{"formula": "Hf2Ge", "sg": "P-62m", "case": "(11-20) surface", "xc": "r2SCAN meta-GGA", "surface energy γ [J m-2]": 2.2}
{"formula": "BaSrCrO4", "sg": "P21/m", "case": "(010) surface, 8.7 Å thick", "xc": "DFT (PBEsol)", "surface energy γ [J m-2]": 0.5}
{"formula": "Sr2MnO3Cl", "sg": "P4/nmm", "case": "(100) surface, 3.9 Å thick", "xc": "HSE06 hybrid DFT", "remark": "doubtful: it includes the strain energy of another functional's geometry", "surface energy γ [J m-2]": 0.7}